{"formula": "garnet-type Na3Sc2V3O12", "xc": "r²SCAN", "shear modulus [GPa]": 43, "elastic modulus [GPa]": 110}